CuFe2Co2Ni7 (space group P-4m2) by DFT-PBE (remark: another spin order may be lower) => magnetic moment per formula unit 12.35 μB